DFT results

compound; symmetry; case; functional; remark; result; measured
hexagonal ordered GaTe0.5Se0.5; P-6m2; +2.4% uniaxial strain along [11-20]; r2SCAN+D3(BJ); without LO-TO splitting; highest phonon wavenumber at q = 0 (without LO–TO splitting) 296 1/cm; -
cubic AgCr2S4; Fd-3m; at 300 K; DFT-r2SCAN; "metallic, and in good metals electrons carry most of the heat; the lattice part leaves out scattering by electrons, so may be too high"; "κph 7.3 W m⁻¹ K⁻¹; isotopically pure lattice thermal conductivity 7.3 W m⁻¹ K⁻¹; κ_lat (grain size 100 nm) 4.0 W m⁻¹ K⁻¹; lattice thermal diffusivity 3.6 mm²/s; ρc_v 2.00 MJ/(m³ K); heat-capacity-weighted anharmonic phonon linewidth as a percentage of frequency 1.0"; -
La4ZnGeO; Cmcm; -; DFT-r2SCAN; -; N(EF) 0.81 per eV per atom; -
orthorhombic CuPt3O6; Cmmm; -; r2SCAN+U; -; "plasma energy 1.87 eV; Fermi-surface rms average of vF 3.07 ×10⁵ m/s; ρ0λ product 45.7 ×10⁻¹⁶ Ω m²; min. plasma freq. 0.93 eV; maximum Drude plasma frequency 2.89 eV; best-axis ρλ 21.6 ×10⁻¹⁶ Ω m²"; -
tetragonal LaOF; P4/nmm; at 300 K; DFT-r2SCAN; -; "cubic force at classical thermal amplitudes (% of harmonic) 14; percent 4-phonon contribution to τ⁻¹ of heat-carrying phonons 6; percentage contribution of tunneling to thermal conductivity 3"; -
orthorhombic Y3GaTe2; Immm; -; r2SCAN+rVV10; -; DOS at EF with SOC 0.25 per eV per atom; -
TaGe2(10-11) on a Nb2O5(100) substrate; -; -; r2SCAN+rVV10 with HSE06 band edges; this method failed a lab check: a barrier's change between two metals on one substrate; "Schottky barrier Φn 0.305 eV; Schottky barrier Φp 3.80 eV"; -
alpha-silver difluoride; Pbca; at 300 K; DFT-r2SCAN; -; "median group speed of heat-carrying modes in the direction of best heat conduction 1.6 km s⁻¹; median lifetime of heat-carrying phonons along the direction of highest thermal conductivity 3.2 ps"; -
trigonal MoMnSb2; P3m1; -; r2SCAN+rVV10; -; "crystallographic density Dx 7.29 g/cc; energy above the convex hull of competing phases 62 meV atom⁻¹; E_coh 3.83 eV per atom; density of states at the Fermi energy 0.42 per eV per atom"; -
Co2PdBr6; C2/c; -; r2SCAN+U+rVV10; -; "mean atoms-in-molecules (AIM) charge on Co 1.09 e; mean atoms-in-molecules (AIM) charge on Pd 0.52 e; mean atoms-in-molecules (AIM) charge on Br -0.45 e"; -
cubic YGaH6; Fm-3m; -; SevenNet-0 (machine-learned potential); -; volume 13.8 Å^3/atom; -
orthorhombic Y6ScMg5; Immm; -; DFT-r2SCAN; metallic, and in good metals electrons carry most of the heat; "bulk-to-shear modulus ratio 1.94; longitudinal sound velocity 4.60 km s⁻¹; speed of sound (transverse waves) 2.54 km s⁻¹; average sound velocity 2.83 km s⁻¹; characteristic Debye temperature Θ 278 K; κL,min 0.58 W m⁻¹ K⁻¹"; -
BaGe2P2; P42mc; holes; HSE06 + spin-orbit coupling; -; "thermopower at 300 K for a doping level of 1e+18 cm⁻³ 352 μV/K; thermopower at 300 K for a doping level of 1e+19 cm⁻³ 168 μV/K; thermopower at 300 K for a doping level of 1e+20 cm⁻³ 52 μV/K; thermopower at 300 K for a doping level of 1e+21 cm⁻³ 41 μV/K"; -
hexagonal Ti2PtAl3; P6_3/mmc; -; DFT-PBEsol; -; lowest Γ-point phonon frequency excluding acoustic modes (imaginary reported as negative) 48.01 1/cm; -
hexagonal TiAlGe; P-62m; -; PBEsol+DMFT; -; "maximum dynamically screened moment of a d shell in the paramagnetic state 0.282 Bohr magnetons; maximum instantaneous local moment of a d shell 1.685 Bohr magnetons; quasiparticle mass renormalization 1.242"; -
orthorhombic Y2Ge3; Fmmm; -; DFT-r2SCAN; -; "crystallographic density Dx 5.87 g/cc; energy above the convex hull of competing phases -8 meV atom⁻¹; E_coh 4.80 eV per atom; density of states at the Fermi energy 0.30 per eV per atom"; -
orthorhombic BaLaAuS3; Cmcm; hole carriers; HSE06 + spin-orbit coupling; -; "peak thermoelectric power factor per relaxation time at 300 K 6.7 ×10¹⁰ W/(m K² s); peak thermoelectric power factor per relaxation time at 600 K 19 ×10¹⁰ W/(m K² s); peak thermoelectric power factor per relaxation time at 900 K 30 ×10¹⁰ W/(m K² s)"; -
tetragonal CaIrSn; P4/nmm; -; DFT-HSE06; -; compression modulus 72 GPa; -
triclinic KHg; P-1; -; phonons alone in r2SCAN, at 300 K; -; r2SCAN electron mean free path at 300 K 9.8 nm; -
epsilon-Cu3Sn; Pmmn; Cu(2p) photoemission peak, reference: copper, in space group 225; DFT-r2SCAN; -; "XPS binding energy referenced to EF 933.19 eV; core-level ΔEb 0.49 eV; initial-state contribution to the binding energy shift 0.31 eV; final-state screening contribution to the chemical shift 0.18 eV"; -
tetragonal YMn2Pd9; P4/mmm; -; DFT-r2SCAN; -; "avg. Bader vol. (Y) 12.9 Å³; avg. Bader vol. (Mn) 11.0 Å³; avg. Bader vol. (Pd) 17.0 Å³"; -
AlB3N3As; R3m; -; DFT-PBEsol; -; lowest Γ-point phonon frequency excluding acoustic modes (imaginary reported as negative) 103.9 1/cm; -
tetragonal HgBeSe2; I-42d; -; DFT-r2SCAN; -; formation energy per atom -0.57 eV per atom; -
orthorhombic NaCuUSe3; Cmcm; -; DFT-HSE06; -; calculated Eg 1.97 eV; -
orthorhombic Cu2HgSiS4; Pmn2_1; -; HSE06 + spin-orbit coupling; -; "Seebeck coefficient Sa of the undoped material at 900 K -580 μV/K; undoped thermopower at 900 K with ∇T along b -637 μV/K; intrinsic Seebeck coefficient along the c axis at 900 K -660 μV/K"; -
monoclinic Nb2S3; C2/m; -; DFT-r2SCAN; -; "resistivity × MFP, worst axis 82.0 ×10⁻¹⁶ Ω m²; charge-current spin polarization Pj 4 %"; -
tetragonal Np2Zr2O5Se2; I4/mmm; -; r2SCAN shifted to the HSE06 gap; -; "calculated energy difference ΔE (absorption onset minus band gap) 0.00 eV; absorption threshold for vertical transitions at α = 10 μm⁻¹ 2.37 eV; optical absorption coefficient for vertical transitions at a wavelength of 589 nm 7.1 per μm; ideal solar conversion efficiency of a 0.5 micron thick PV cell without phonon-assisted absorption 30.8 %"; -
wurtzite carborundum; -; +1% uniaxial strain along [11-20]; GFN1-xTB (tight binding); -; calculated direct band gap 4.218 eV; unstrained SiC (3C, F-43m): smallest direct gap 6.0 eV (298 K)
rhombohedral Fe3GaN; R-3m; -; DFT-r2SCAN; -; formation energy per atom -0.09 eV per atom; -
trigonal YInMo2O8; P-3m1; -; r2SCAN+U; -; "E_hull 161 meV atom⁻¹; crystallographic density Dx 3.78 g/cc"; -
tetragonal Mg7Al; I4/mmm; -; DFT-r2SCAN; -; Al 3p projected DOS at the Fermi level (states/eV per Al atom) 0.53; -
orthorhombic YMg5Ag2; Immm; -; DFT-r2SCAN; -; "plasma energy 5.31 eV; Fermi-surface rms average of vF 7.16 ×10⁵ m/s; ρ0λ product 13.2 ×10⁻¹⁶ Ω m²; min. plasma freq. 5.11 eV; maximum Drude plasma frequency 5.66 eV; best-axis ρλ 11.9 ×10⁻¹⁶ Ω m²"; -